{"formula": "Ni2O3", "sg": "R-3", "xc": "r2SCAN+U", "conventional cell volume (hexagonal axes) [Å³]": 272.7, "number of formula units Z": 6}
{"formula": "tetragonal Ga1 Ni2 Ti3", "sg": "P4/mmm, #123", "xc": "HISS", "conventional cell volume (Z = 1) [Å³]": 84.31}
{"formula": "NiSnSb", "sg": "P21/c", "xc": "DFT (r2SCAN)", "conventional cell volume [Å³]": 247.9, "number of formula units Z": 4}
{"formula": "orthorhombic palladium monogermanide", "sg": "Cmcm, #63", "xc": "LAK", "conventional cell volume [Å³]": 143.8, "number of atoms in the cell": 8}